compound	space group	theory	result
Fe6NiPt5	Immm	r²SCAN	distance to the convex hull 8 meV per atom; cohesive energy of the solid 5.39 eV/atom; DOS(E_F) 0.62 per eV per atom; γ_band 17.4 mJ/(mol K²); density 14.03 g/cm3; ΔE_f with SOC -0.290 eV/atom
AgZn2GaAl	P21/m	r²SCAN	distance to the convex hull 79 meV per atom; cohesive energy of the solid 2.40 eV/atom; DOS(E_F) 0.25 per eV per atom; γ_band 2.90 mJ/(mol K²); density 6.57 g/cm3
Ge14Si15P3	P1	r²SCAN	distance to the convex hull 94 meV per atom; cohesive energy of the solid 4.14 eV/atom; DOS(E_F) 0.18 per eV per atom; γ_band 13.4 mJ/(mol K²); density 3.79 g/cm3
La4Sb2AsN2	C2/m	r2SCAN+rVV10	distance to the convex hull 60 meV per atom; cohesive energy of the solid 5.33 eV/atom; DOS(E_F) 0.34 per eV per atom; γ_band 7.20 mJ/(mol K²); density 5.53 g/cm3; ΔE_f with SOC -1.430 eV/atom